When Li7SbO6 [R3] is calculated with r²SCAN, the S_vib(50 K) is 6 J/(mol K), the S_vib(100 K) is 29 J/(mol K), the S_vib(200 K) is 111 J/(mol K), the S_vib(298 K) is 196 J/(mol K), the S_vib(600 K) is 399 J/(mol K) and the S_vib(1000 K) is 567 J/(mol K).
When SrGe2O5 [C2/c] is calculated with r²SCAN, the S_vib(50 K) is 8.8 J/(mol K), the S_vib(100 K) is 34.4 J/(mol K), the S_vib(200 K) is 93.6 J/(mol K), the S_vib(298 K) is 146.4 J/(mol K), the S_vib(600 K) is 263.2 J/(mol K) and the S_vib(1000 K) is 360.0 J/(mol K).
We ran r2SCAN+rVV10 on InMnAg2Se4 [I-4] and found that its S_vib(50 K) is 74.4 J/(mol K), its S_vib(100 K) is 156.0 J/(mol K), its S_vib(200 K) is 272.0 J/(mol K), its S_vib(298 K) is 347.2 J/(mol K), its S_vib(600 K) is 484.0 J/(mol K) and its S_vib(1000 K) is 584.8 J/(mol K).
When Ir2BaO6 [P-31m] is calculated with r²SCAN, the S_vib(50 K) is 27.0 J/(mol K), the S_vib(100 K) is 66.6 J/(mol K), the S_vib(200 K) is 141.3 J/(mol K), the S_vib(298 K) is 203.4 J/(mol K), the S_vib(600 K) is 338.4 J/(mol K) and the S_vib(1000 K) is 447.3 J/(mol K).
We ran r²SCAN on GaReSi [P4/nmm] and found that its S_vib(50 K) is 3.6 J/(mol K), its S_vib(100 K) is 19.2 J/(mol K), its S_vib(200 K) is 52.2 J/(mol K), its S_vib(298 K) is 77.4 J/(mol K), its S_vib(600 K) is 126.3 J/(mol K) and its S_vib(1000 K) is 163.8 J/(mol K).
We ran r2SCAN+rVV10 on ReAg2Cl6 [R-3] and found that its S_vib(50 K) is 77.4 J/(mol K), its S_vib(100 K) is 159.3 J/(mol K), its S_vib(200 K) is 279.9 J/(mol K), its S_vib(298 K) is 360.9 J/(mol K), its S_vib(600 K) is 512.1 J/(mol K) and its S_vib(1000 K) is 625.5 J/(mol K).
When IrCa3SrO6 [C2] is calculated with r²SCAN, the S_vib(50 K) is 13 J/(mol K), the S_vib(100 K) is 57 J/(mol K), the S_vib(200 K) is 158 J/(mol K), the S_vib(298 K) is 241 J/(mol K), the S_vib(600 K) is 414 J/(mol K) and the S_vib(1000 K) is 550 J/(mol K).
We ran r²SCAN on CsSb2F7 [C2/c] and found that its S_vib(50 K) is 58 J/(mol K), its S_vib(100 K) is 133 J/(mol K), its S_vib(200 K) is 249 J/(mol K), its S_vib(298 K) is 332 J/(mol K), its S_vib(600 K) is 495 J/(mol K) and its S_vib(1000 K) is 619 J/(mol K).
We ran r2SCAN+rVV10 on Sn2ZnMgAs4 [I-4] and found that its S_vib(50 K) is 39.2 J/(mol K), its S_vib(100 K) is 104.0 J/(mol K), its S_vib(200 K) is 209.6 J/(mol K), its S_vib(298 K) is 282.4 J/(mol K), its S_vib(600 K) is 416.8 J/(mol K) and its S_vib(1000 K) is 517.6 J/(mol K).
When In2Ba4Te2Se5 [P4/mbm] is calculated with r2SCAN+rVV10, the S_vib(50 K) is 110 J/(mol K), the S_vib(100 K) is 265 J/(mol K), the S_vib(200 K) is 465 J/(mol K), the S_vib(298 K) is 589 J/(mol K), the S_vib(600 K) is 812 J/(mol K) and the S_vib(1000 K) is 978 J/(mol K).
When C4H3KN2O4 [C2/c] is calculated with r2SCAN+rVV10, the S_vib(50 K) is 28 J/(mol K), the S_vib(100 K) is 74 J/(mol K), the S_vib(200 K) is 151 J/(mol K), the S_vib(298 K) is 213 J/(mol K), the S_vib(600 K) is 360 J/(mol K) and the S_vib(1000 K) is 498 J/(mol K).
When CoSF [P2/m] is calculated with r²SCAN, the S_vib(50 K) is 3.3 J/(mol K), the S_vib(100 K) is 15.6 J/(mol K), the S_vib(200 K) is 45.6 J/(mol K), the S_vib(298 K) is 69.9 J/(mol K), the S_vib(600 K) is 118.5 J/(mol K) and the S_vib(1000 K) is 155.7 J/(mol K).
When Sn2Cd2AsP3 [C2] is calculated with r2SCAN+rVV10, the S_vib(50 K) is 44.0 J/(mol K), the S_vib(100 K) is 105.6 J/(mol K), the S_vib(200 K) is 204.8 J/(mol K), the S_vib(298 K) is 275.2 J/(mol K), the S_vib(600 K) is 408.0 J/(mol K) and the S_vib(1000 K) is 508.8 J/(mol K).
When BaAg2SiSeS3 [P1] is calculated with r²SCAN, the S_vib(50 K) is 59.2 J/(mol K), the S_vib(100 K) is 130.4 J/(mol K), the S_vib(200 K) is 232.8 J/(mol K), the S_vib(298 K) is 303.2 J/(mol K), the S_vib(600 K) is 435.2 J/(mol K) and the S_vib(1000 K) is 536.0 J/(mol K).
When Al7C3N3 [P6_3mc] is calculated with r²SCAN, the S_vib(50 K) is 3 J/(mol K), the S_vib(100 K) is 18 J/(mol K), the S_vib(200 K) is 81 J/(mol K), the S_vib(298 K) is 151 J/(mol K), the S_vib(600 K) is 328 J/(mol K) and the S_vib(1000 K) is 480 J/(mol K).
We ran r²SCAN on ScAsO3 [R3m] and found that its S_vib(50 K) is 7.5 J/(mol K), its S_vib(100 K) is 26.0 J/(mol K), its S_vib(200 K) is 65.0 J/(mol K), its S_vib(298 K) is 99.5 J/(mol K), its S_vib(600 K) is 174.0 J/(mol K) and its S_vib(1000 K) is 234.5 J/(mol K).
We ran r2SCAN+U on VMn2O6 [P4_2/mnm] and found that its S_vib(50 K) is 1.8 J/(mol K), its S_vib(100 K) is 17.1 J/(mol K), its S_vib(200 K) is 70.2 J/(mol K), its S_vib(298 K) is 125.1 J/(mol K), its S_vib(600 K) is 254.7 J/(mol K) and its S_vib(1000 K) is 362.7 J/(mol K).
We ran r2SCAN+U on Co2As2O7 [Cm] and found that its S_vib(50 K) is 19 J/(mol K), its S_vib(100 K) is 63 J/(mol K), its S_vib(200 K) is 151 J/(mol K), its S_vib(298 K) is 224 J/(mol K), its S_vib(600 K) is 384 J/(mol K) and its S_vib(1000 K) is 516 J/(mol K).
When NbO2 [I4_1/a] is calculated with r²SCAN, the S_vib(50 K) is 2.1 J/(mol K), the S_vib(100 K) is 10.5 J/(mol K), the S_vib(200 K) is 33.0 J/(mol K), the S_vib(298 K) is 53.4 J/(mol K), the S_vib(600 K) is 98.1 J/(mol K) and the S_vib(1000 K) is 134.7 J/(mol K). Measurements on NbO2 (I) find a standard entropy of 54.506 J/(mol K) (single crystal, 298.15 K).
We ran r2SCAN+U on RuNiAgF6 [P-31c] and found that its S_vib(50 K) is 28.8 J/(mol K), its S_vib(100 K) is 78.3 J/(mol K), its S_vib(200 K) is 171.0 J/(mol K), its S_vib(298 K) is 242.1 J/(mol K), its S_vib(600 K) is 386.1 J/(mol K) and its S_vib(1000 K) is 497.7 J/(mol K).
When double perovskite TaInBa2O6 is calculated with r²SCAN, the S_vib(50 K) is 21 J/(mol K), the S_vib(100 K) is 75 J/(mol K), the S_vib(200 K) is 175 J/(mol K), the S_vib(298 K) is 251 J/(mol K), the S_vib(600 K) is 407 J/(mol K) and the S_vib(1000 K) is 530 J/(mol K).
When V2Al2O7 [C2/c] is calculated with r2SCAN+U, the S_vib(50 K) is 9 J/(mol K), the S_vib(100 K) is 37 J/(mol K), the S_vib(200 K) is 107 J/(mol K), the S_vib(298 K) is 173 J/(mol K), the S_vib(600 K) is 328 J/(mol K) and the S_vib(1000 K) is 458 J/(mol K).
When Ti2MnO5 [C2/c] is calculated with r2SCAN+U, the S_vib(50 K) is 5.6 J/(mol K), the S_vib(100 K) is 27.2 J/(mol K), the S_vib(200 K) is 86.4 J/(mol K), the S_vib(298 K) is 140.8 J/(mol K), the S_vib(600 K) is 260.0 J/(mol K) and the S_vib(1000 K) is 356.8 J/(mol K).
When Cu2LuO4 [C2/c] is calculated with r²SCAN, the S_vib(50 K) is 7.7 J/(mol K), the S_vib(100 K) is 32.2 J/(mol K), the S_vib(200 K) is 86.8 J/(mol K), the S_vib(298 K) is 135.8 J/(mol K), the S_vib(600 K) is 240.8 J/(mol K) and the S_vib(1000 K) is 326.2 J/(mol K).
When CaCl2·6H2O [P321] is calculated with r2SCAN+rVV10, the S_vib(50 K) is 23 J/(mol K), the S_vib(100 K) is 88 J/(mol K), the S_vib(200 K) is 216 J/(mol K), the S_vib(298 K) is 321 J/(mol K), the S_vib(600 K) is 552 J/(mol K) and the S_vib(1000 K) is 752 J/(mol K). Experiment gives it a standard entropy of 285 J/(mol K) for CaCl2(H2O)6 (298.15 K).
We ran r²SCAN on SrP3 [C2/m] and found that its S_vib(50 K) is 11.2 J/(mol K), its S_vib(100 K) is 35.6 J/(mol K), its S_vib(200 K) is 80.0 J/(mol K), its S_vib(298 K) is 112.8 J/(mol K), its S_vib(600 K) is 178.0 J/(mol K) and its S_vib(1000 K) is 227.6 J/(mol K).
We ran r2SCAN+rVV10 on Bi3SbS6 [P21/m] and found that its S_vib(50 K) is 68 J/(mol K), its S_vib(100 K) is 157 J/(mol K), its S_vib(200 K) is 293 J/(mol K), its S_vib(298 K) is 384 J/(mol K), its S_vib(600 K) is 553 J/(mol K) and its S_vib(1000 K) is 680 J/(mol K).
We ran r²SCAN on SrCu3O4 [Cmmm] and found that its S_vib(50 K) is 15.2 J/(mol K), its S_vib(100 K) is 53.6 J/(mol K), its S_vib(200 K) is 129.6 J/(mol K), its S_vib(298 K) is 190.4 J/(mol K), its S_vib(600 K) is 315.2 J/(mol K) and its S_vib(1000 K) is 413.6 J/(mol K).
When ZnCaSrSbP [Cmc2_1] is calculated with r2SCAN+rVV10, the S_vib(50 K) is 24.0 J/(mol K), the S_vib(100 K) is 69.5 J/(mol K), the S_vib(200 K) is 139.5 J/(mol K), the S_vib(298 K) is 185.5 J/(mol K), the S_vib(600 K) is 270.5 J/(mol K) and the S_vib(1000 K) is 333.5 J/(mol K).
When Fe2MnF6 [P4_2/mnm] is calculated with r2SCAN+U, the S_vib(50 K) is 15.3 J/(mol K), the S_vib(100 K) is 60.3 J/(mol K), the S_vib(200 K) is 153.9 J/(mol K), the S_vib(298 K) is 227.7 J/(mol K), the S_vib(600 K) is 372.6 J/(mol K) and the S_vib(1000 K) is 485.1 J/(mol K).
We ran r²SCAN on MnMg2CaSe4 [I4/mmm] and found that its S_vib(50 K) is 31.2 J/(mol K), its S_vib(100 K) is 103.2 J/(mol K), its S_vib(200 K) is 216.0 J/(mol K), its S_vib(298 K) is 289.6 J/(mol K), its S_vib(600 K) is 425.6 J/(mol K) and its S_vib(1000 K) is 527.2 J/(mol K).
When Al2MgTeO6 [C2/c] is calculated with r²SCAN, the S_vib(50 K) is 7 J/(mol K), the S_vib(100 K) is 31 J/(mol K), the S_vib(200 K) is 97 J/(mol K), the S_vib(298 K) is 158 J/(mol K), the S_vib(600 K) is 301 J/(mol K) and the S_vib(1000 K) is 420 J/(mol K).